Calculated properties

Crystal & Space group & System & Method & Remark & Result \\
\hline
W5Mn3 & No. 139 & - & DFT (PBEsol) & doubtful & electronic DOS in a window of about ±0.2 eV centered on the Fermi energy 1.044 states/eV per atom; electron spin polarization in an energy window around EF 17.95 %; Hill shear modulus 110.5 GPa; polycrystalline Young's modulus (Hill) 294.8 GPa; elastic stiffness constant C11 447.4 GPa; elastic stiffness constant C12 213.2 GPa \\
CrPt7 & No. 139 & - & OFR2 & - & electronic DOS in a window of about ±0.2 eV centered on the Fermi energy 1.374 states/eV per atom; electron spin polarization in an energy window around EF 34.38 %; maximum site-projected spin moment 2.817 μ_B \\
Y6PdIn2 & No. 189 & shear strain of +3.6% between the [1-100] and [11-20] directions & TASK & - & electronic DOS in a window of about ±0.2 eV centered on the Fermi energy 1.102 states/eV per atom \\
Ti2AlSn & No. 119 & - & optPBE-vdW & - & electronic DOS in a window of about ±0.2 eV centered on the Fermi energy 0.703 states/eV per atom; average Fermi velocity 3.140 10⁵ m/s \\
Co2Pd3Ni4 & No. 12 & - & DFT (PBEsol) & - & electronic DOS in a window of about ±0.2 eV centered on the Fermi energy 1.112 states/eV per atom; electron spin polarization in an energy window around EF -72.47 %; maximum site-projected spin moment 1.909 μ_B \\
WMo2Co2 & I4mm & - & DFT (PBEsol) & - & electronic DOS in a window of about ±0.2 eV centered on the Fermi energy 1.102 states/eV per atom; electron spin polarization in an energy window around EF -39.69 %; Hill shear modulus 105.3 GPa; polycrystalline Young's modulus (Hill) 275.4 GPa; elastic stiffness constant C11 316.0 GPa; elastic stiffness constant C12 214.0 GPa \\
Mn5RuFe4 & No. 123 & - & r2SCAN meta-GGA & doubtful & electronic DOS in a window of about ±0.2 eV centered on the Fermi energy 1.178 states/eV per atom; electron spin polarization in an energy window around EF -8.65 %; maximum site-projected spin moment 3.071 μ_B \\
LaAu4Al3 & No. 123 & - & r2SCAN+rVV10 & - & electronic DOS in a window of about ±0.2 eV centered on the Fermi energy 0.506 states/eV per atom \\
Y2N & No. 141 & - & DFT (PBEsol) & - & electronic DOS in a window of about ±0.2 eV centered on the Fermi energy 0.961 states/eV per atom \\
Ca4CoCuAg2N2 & No. 139 & at the lattice parameters of Sr4CoCuAg2N2 & vdW-DF-cx & - & electronic DOS in a window of about ±0.2 eV centered on the Fermi energy 0.548 states/eV per atom; electron spin polarization in an energy window around EF -18.79 %; maximum site-projected spin moment 1.146 μ_B \\
MoCo7 & P-6m2 & - & DFT (PBEsol) & - & electronic DOS in a window of about ±0.2 eV centered on the Fermi energy 0.925 states/eV per atom; electron spin polarization in an energy window around EF -30.68 %; maximum site-projected spin moment 1.543 μ_B; magnetocrystalline anisotropy energy (MAE, easy axis positive) -0.012 meV per atom; uniaxial magnetocrystalline anisotropy constant Ku (positive for easy axis) -0.173 MJ/m³; element-resolved orbital moment for the most magnetic element 0.041 μ_B \\
Ge5Si4C & R3m & - & HSE06 hybrid DFT & - & electronic DOS in a window of about ±0.2 eV centered on the Fermi energy 0.030 states/eV per atom \\
TiTe5 & No. 63 & two-dimensional (2D) nanosheet, layer count 1 & rVV10 & - & electronic DOS in a window of about ±0.2 eV centered on the Fermi energy 0.132 states/eV per atom \\
Pt2NiCuAl2 & No. 160 & - & AM05 & - & electronic DOS in a window of about ±0.2 eV centered on the Fermi energy 0.539 states/eV per atom \\
IrPd3Cu4 & No. 123 & at the lattice parameters of IrPd3Zn4 & DFT (PBEsol) & - & electronic DOS in a window of about ±0.2 eV centered on the Fermi energy 1.260 states/eV per atom \\
YScCS & No. 164 & - & DFT-LDA & - & electronic DOS in a window of about ±0.2 eV centered on the Fermi energy 0.084 states/eV per atom \\